DFT-r2SCAN predicts that Rb2ReO2F4 in Cmc21, orthorhombic has a modulus of the oxygen nuclear quadrupole coupling e²Qq/h of 1.09 MHz and a highest nuclear quadrupole resonance frequency of oxygen of 0.300 MHz.
DFT-r2SCAN gives Pt6BBi2 in C2/m, monoclinic a modulus of the bismuth nuclear quadrupole coupling e²Qq/h of 104 MHz and a highest nuclear quadrupole resonance frequency of bismuth of 16.6 MHz.
DFT-r2SCAN gives Ba2Pd6GaP in R-3m, rhombohedral a modulus of the gallium nuclear quadrupole coupling e²Qq/h of 66.0 MHz, a highest nuclear quadrupole resonance frequency of gallium of 33.0 MHz, a zz component of the P electric-field-gradient tensor in its principal axis system of 1.69 ×10²¹ V/m² and an asymmetry parameter η of the P EFG tensor of 0.00.
DFT-r2SCAN predicts that La2Zn2In in Cmmm, orthorhombic has a modulus of the zinc nuclear quadrupole coupling e²Qq/h of 13.4 MHz, a highest nuclear quadrupole resonance frequency of zinc of 3.74 MHz, a zz component of the In electric-field-gradient tensor in its principal axis system of 10.3 ×10²¹ V/m², an asymmetry parameter η of the In EFG tensor of 0.26, a modulus of the indium nuclear quadrupole coupling e²Qq/h of 193 MHz and a highest nuclear quadrupole resonance frequency of indium of 32.0 MHz.
r²SCAN+rVV10 gives Rb2NaAsBr6 in P21/c a modulus of the sodium nuclear quadrupole coupling e²Qq/h of 0.233 MHz, a highest nuclear quadrupole resonance frequency of sodium of 0.126 MHz, a zz component of the As electric-field-gradient tensor in its principal axis system of 0.33 ×10²¹ V/m², an asymmetry parameter η of the As EFG tensor of 0.73, a modulus of the arsenic nuclear quadrupole coupling e²Qq/h of 2.52 MHz and a highest nuclear quadrupole resonance frequency of arsenic of 1.37 MHz.
DFT-r2SCAN gives SrNi4Ga8 in I4/mmm, tetragonal a modulus of the nickel nuclear quadrupole coupling e²Qq/h of 10.5 MHz and a highest nuclear quadrupole resonance frequency of nickel of 5.36 MHz.
DFT-r2SCAN gives Sr2Zn3AlSi4 in P-4m2, tetragonal a modulus of the aluminum nuclear quadrupole coupling e²Qq/h of 4.80 MHz and a highest nuclear quadrupole resonance frequency of aluminum of 1.44 MHz.
DFT-r2SCAN gives CuAu4Zn2Ge in R-3m, rhombohedral a modulus of the zinc nuclear quadrupole coupling e²Qq/h of 7.00 MHz, a highest nuclear quadrupole resonance frequency of zinc of 2.10 MHz, a zz component of the Ge electric-field-gradient tensor in its principal axis system of 3.26 ×10²¹ V/m², an asymmetry parameter η of the Ge EFG tensor of 0.00, a modulus of the germanium nuclear quadrupole coupling e²Qq/h of 15.4 MHz and a highest nuclear quadrupole resonance frequency of germanium of 2.57 MHz.